Simulation summary

We ran DFT-r2SCAN on orthorhombic Pd4PtSn [Cmmm, #65] and found that its orbital-resolved DOS at EF for Pd 4d (eV⁻¹ per Pd atom) is 0.52, its orbital-resolved DOS at EF for Pt 5d (eV⁻¹ per Pt atom) is 0.66, its orbital-resolved DOS at EF for Sn 5s (eV⁻¹ per Sn atom) is 0.14 and its orbital-resolved DOS at EF for Sn 5p (eV⁻¹ per Sn atom) is 0.17.
When tetragonal BaAuZn2Sn [I4mm, #107] is calculated with DFT-r2SCAN, the interband contribution to ε2 at 3 eV is 12 and the interband contribution to ε2 at 5 eV is 5.5.
When orthorhombic CaCuIn [Pnma, #62] is calculated with DFT-r2SCAN, the Fermi-level density of states is 0.37 per eV per atom.
We ran DFT-r2SCAN on tetragonal SrCa2MgRh [P4/mmm, #123] and found that its R(450 nm) is 50 %, its R(550 nm) is 52 %, its R(633 nm) is 52 % and its R(650 nm) is 52 %.